First-principles data

Calculations on GdSiTa [P4/nmm] with r²SCAN yield a unit cell volume (6 atoms) of 126.1 Å³ and a volume per atom of 21.02 Å³.

Calculations on BiCsPb<sub>3</sub>Pt<sub>3</sub> [R-3m] with r²SCAN yield a unit cell volume (hexagonal axes) of 1547 Å³ and a number of formula units Z of 6.